DFT results

Compound; Space group; Method; Remark; Result
hexagonal Hf₃Nb₂Ga₃; P6₃/mcm; r2SCAN; -; "theoretical density 10.53 g/cm^3; energy relative to competing phases -59 meV atom⁻¹; E_coh per atom 5.62 eV atom⁻¹; electronic density of states at the Fermi level N(E_F) 0.36 per eV per atom"
orthorhombic Nb₃Mo₂Ru; Cmmm; r2SCAN; -; "photon-energy span of the hyperbolic band 0.00 eV; chroma √(a*² + b*²) 4; CIE L* 83; CIE a* 1; CIE 1976 colour parameter b* 4; lowest principal plasma energy 5.25 eV"
orthorhombic CoO₂ (cobalt dioxide); Pnnm; r2SCAN+U; -; "3d-projected electron count per Co site in the occupied bands 7.1; centroid of the occupied Co 3d PDOS (E_F = 0) -3.21 eV; 2p-projected electron count per O site in the occupied bands 4.8; centroid of the occupied O 2p PDOS (E_F = 0) -4.17 eV"
a-Hf₀.₉Sc₀.₁O₁.₆₇N₀.₁₉ in contact with GaN; -; r2SCAN with hybrid band edges; a learned potential made the glass; valence-edge offset (hole barrier) 0.54 eV
tetragonal LiMgCdAlTe₄; I-4; r2SCAN+rVV10; -; "shear modulus μ 14 GPa; elastic modulus 37 GPa"
orthorhombic AgMnTe₂; Ibam; r2SCAN+rVV10; -; "4d-projected electron count per Ag site in the occupied bands 9.9; centroid of the occupied Ag 4d PDOS (E_F = 0) -4.36 eV; 3d-projected electron count per Mn site in the occupied bands 5.5; centroid of the occupied Mn 3d PDOS (E_F = 0) -3.26 eV; 5s-projected electron count per Te site in the occupied bands 1.9; centroid of the occupied Te 5s PDOS (E_F = 0) -11.18 eV"
Cd2Al2Se5; P21; r2SCAN+rVV10; -; "mean Bader basin volume V_Bader of Cd 21.2 Å3; mean Bader basin volume V_Bader of Al 6.3 Å3; mean Bader basin volume V_Bader of Se 35.4 Å3"
orthorhombic Ca₄PdN₂; Cmcm; r2SCAN; -; "shear modulus μ 34.8 GPa; elastic modulus 88.7 GPa; ν 0.28; theoretical density 3.58 g/cm^3; bulk modulus of elasticity 66.1 GPa; universal anisotropy factor A_U 0.13"